[the study of doping limits (r2SCAN, against HSE06's band edges)] CuLaSe2 (P21/c, No. 14): p-type pinning energy relative to the VBM = -0.01 eV, CBM energy minus n-type Fermi-level pinning energy = 0.92 eV, higher of the two doping limits, each measured into the gap from its band edge = 0.92 eV